We ran PET-MAD-S 1.6 (machine-learned potential) on Ga5N2PAs2 (space group Imm2) and found that its conventional cell volume is 342.1 Å³, its number of atoms in the cell is 20 and its volume per atom is 17.11 Å³.
We ran r2SCAN+rVV10+SOC on orthorhombic K2PdPt2Te4 (space group Fmmm, orthorhombic) and found that its cell volume V is 1079 Å³ and its number of atoms in the cell is 36.
We ran PET-OMat-S (machine-learned potential) on Ni5Ga3 (space group Cmmm) and found that its unit cell volume (16 atoms) is 190.1 Å³.
When EuGe2-type BaSi2 is calculated with GGA-PBEsol, the unit cell volume (Z = 1) is 73.31 Å³.